Calculated properties

Within DFT-PBEsol, Ti2TaMo3 [P4mm] is found to have an enthalpy of formation of -0.11 eV atom⁻¹.
LaCr3As3 [No. 160] was studied in r²SCAN+rVV10, where its enthalpy of formation equals -0.62 eV atom⁻¹.